crystal; space group; method; result
Cd4Zn4Se7Te; P3m1; DFT-PBEsol; "cell volume 414.8 Å³; number of formula units Z 1"
Li2FeCuAs2; R3m; DFT-r2SCAN; unit cell volume (hexagonal axes, 18 atoms) 288.2 Å³
tetragonal Ru₃V₂Zn; P4/mmm, tetragonal; HSE12; "volume of the unit cell (Z = 1) 79.26 Å³; volume per atom 13.21 Å³"
rhombohedral Ga₅InSb₆; R3, rhombohedral; DFT-r2SCAN; "volume of the unit cell (hexagonal axes) 1073 Å³; number of atoms in the cell 36"